{"formula": "K4PbNp3O12", "sg": "No. 229", "xc": "r2SCAN", "energy above hull [meV/atom]": 0.0, "cohesive energy [eV/atom]": 5.34, "density [g/cm³]": 6.49, "formation energy with spin-orbit coupling [eV/atom]": -2.687}
{"formula": "C6H4CuN5", "sg": "No. 2", "xc": "HSE06", "theoretical least direct gap [eV]": 3.07, "theoretical band gap with spin-orbit coupling [eV]": 3.04}
{"formula": "zircon-type hafnium silicate", "case": "diffusion of interstitial Ag, neutral charge state, unpaired electrons: 1", "xc": "CCSD(T) embedded in RPA+", "remark": "The program warned of lost_moment; The region's orbitals weren't clearly set apart from the rest in both structures, so the two regions may not be alike; this method missed its lab check", "migration barrier (along [0 0 1]) [eV]": 0.05}
{"formula": "CH4O7P2Pu", "sg": "P-1", "xc": "r2SCAN+rVV10", "electrons per atom (filled shells, Pu 6d)": 1.4, "band centre from the valence band top (filled shells, Pu 6d) [eV]": -4.27, "electrons per atom (filled shells, Pu 5f)": 4.7, "band centre from the valence band top (filled shells, Pu 5f) [eV]": -1.01, "electrons per atom (filled shells, H 1s)": 0.5, "band centre from the valence band top (filled shells, H 1s) [eV]": -5.81}
{"formula": "Cs2KRuOF5", "sg": "No. 107", "xc": "r2SCAN", "electron mass (in the ab plane) [m_e]": 33, "electron mass (along c) [m_e]": 12}
{"formula": "La3CuSnS7", "sg": "No. 173", "xc": "r2SCAN", "strongest infrared line [cm-1]": 224, "strongest infrared line's intensity [km/mol]": 1747, "total infrared intensity [km/mol]": 4999, "highest polar longitudinal frequency [cm-1]": 395}
{"formula": "CuTeSeCl", "sg": "No. 14", "xc": "r2SCAN+rVV10", "energy above hull [meV/atom]": 0.0, "cohesive energy [eV/atom]": 3.06, "density [g/cm³]": 5.08, "formation energy with spin-orbit coupling [eV/atom]": -0.398}
{"formula": "amorphous Te67Ge20As13", "xc": "r2SCAN+rVV10", "remark": "a learned potential made the glass", "density [g/cm³]": 5.369, "Young's modulus [GPa]": 20.306, "mean coordination": 2.597, "mean bond length [Å]": 2.661, "formation energy [eV/atom]": 0.075}
{"formula": "CaAs2O6", "sg": "P-31m", "case": "As vacancy, in the growth that favours it most", "xc": "r2SCAN with HSE06 band edges", "formation energy with Fermi level at valence band top (charge +2) [eV]": 6.07, "formation energy with Fermi level at valence band top (charge +1) [eV]": 6.96, "formation energy with Fermi level at valence band top (charge 0) [eV]": 8.14, "formation energy with Fermi level at valence band top (charge -1) [eV]": 10.97, "formation energy with Fermi level at valence band top (charge -2) [eV]": 14.81}
{"formula": "TbCu2Ge2", "sg": "No. 139", "xc": "r2SCAN", "remark": "metallic, and in good metals electrons carry most of the heat", "bulk over shear modulus": 1.82, "longitudinal sound speed [km/s]": 4.76, "transverse sound speed [km/s]": 2.68, "mean sound speed [km/s]": 2.98, "Debye temperature [K]": 348, "minimum lattice thermal conductivity [W/(m K)]": 0.86}
{"formula": "C12H10Cl2N2Zn", "sg": "No. 2", "xc": "r2SCAN+rVV10", "mean Bader basin volume (N) [Å³]": 13.4, "mean Bader basin volume (H) [Å³]": 6.2, "mean Bader basin volume (Zn) [Å³]": 12.1, "mean Bader basin volume (C) [Å³]": 10.1, "mean Bader basin volume (Cl) [Å³]": 32.8}
{"formula": "C12H12CdN12", "sg": "P-1", "case": "electrons", "xc": "HSE06 with spin–orbit coupling", "Seebeck coefficient at 900 K (doping 1e+18 per cm³) [μV/K]": -754, "Seebeck coefficient at 900 K (doping 1e+19 per cm³) [μV/K]": -556, "Seebeck coefficient at 900 K (doping 1e+20 per cm³) [μV/K]": -358, "Seebeck coefficient at 900 K (doping 1e+21 per cm³) [μV/K]": -161}
{"formula": "amorphous HfO2-Al2O3 (molar ratio 68.4:31.6)", "xc": "r2SCAN with HSE06's shift", "remark": "a learned potential made the glass", "theoretical Tauc gap [eV]": 5.87, "refractive index at 633 nm": 1.926}
{"formula": "amorphous Cu74N26", "xc": "r2SCAN", "remark": "a learned potential made the glass", "density [g/cm³]": 6.325, "mean coordination": 8.667, "mean bond length [Å]": 2.404, "formation energy [eV/atom]": 0.348}
{"formula": "C12H14N2O", "sg": "No. 4", "xc": "r2SCAN+rVV10", "electron effective mass [m_e]": 4.10}
{"formula": "NbB/3C-SiC (110) Schottky junction", "xc": "r2SCAN with HSE06 band edges", "remark": "this method failed its lab check", "electron barrier [eV]": 0.47, "hole barrier [eV]": 1.75}
{"formula": "In2Se2S", "sg": "No. 109", "case": "interstitial Se, growth conditions giving the lowest defect formation energy", "xc": "r2SCAN+rVV10 with HSE06 band edges", "remark": "further charges may be stable", "formation energy with Fermi level at valence band top (charge +2) [eV]": -0.08, "formation energy with Fermi level at valence band top (charge +1) [eV]": 0.46, "formation energy with Fermi level at valence band top (charge 0) [eV]": 0.35, "formation energy with Fermi level at valence band top (charge -2) [eV]": 4.00}
{"formula": "AsSeI", "sg": "No. 14", "xc": "HSEsol", "formation energy [eV/atom]": -0.19}
{"formula": "TiRh2Sn2", "sg": "Pmmn", "xc": "r2SCAN", "formation energy [eV/atom]": -0.63}
{"formula": "LaPdIn4", "sg": "No. 63", "xc": "r2SCAN", "plasma energy [eV]": 4.1, "root mean square Fermi speed [×10⁶ m/s]": 0.69, "coupling weighted logarithmic mean phonon energy [meV]": 9.2, "coupling weighted root mean square phonon energy [meV]": 11, "lambda times mean square phonon energy [meV²]": 43, "phonon energy below which half of lambda lies [meV]": 9.1}
{"formula": "VNi2Pt2", "sg": "C2/m", "xc": "r2SCAN", "magnetic moment [μB/atom]": 0.16}
{"formula": "Sc2InAl2", "sg": "No. 65", "xc": "r2SCAN", "volume [Å³/atom]": 19.9}
{"formula": "BaCu2Zn", "sg": "No. 160", "xc": "r2SCAN", "unscreened plasma energy of free electrons [eV]": 5.00, "least unscreened plasma energy over polarisations [eV]": 3.14, "lowest plasmon [eV]": 7.30, "plasmonic quality −ε1/ε2 at 633 nm": 0.84, "sunlight absorbed by an opaque piece [%]": 36, "daylight through a 10 nm film [%]": 43}
{"formula": "MoNiSi", "sg": "No. 62", "xc": "PBEsol", "volume [Å³/atom]": 12.4}